DFT results

| crystal | symmetry | method | result | measured |
|---|---|---|---|---|
| MoCdZn8 | P-3m1 | r²SCAN | net magnetic moment 0.00 μB per atom | - |
| Ni₆SiSb | P4/mmm, tetragonal | r²SCAN | computed band gap 0.00 eV | - |
| stibiocolumbite (NbSbO₄) | - | PBEsol | net magnetic moment 0.00 μB per atom | - |
| CeGa₆ | P4/nbm, tetragonal | r²SCAN | density 6.65 g/cm³; energy above competing phases -27 meV/atom; cohesive energy 3.38 eV/atom; states at Fermi level 0.17 per eV per atom | density 6.59 g/cm³ (PuGa6 type, X-ray density, X-ray diffraction) |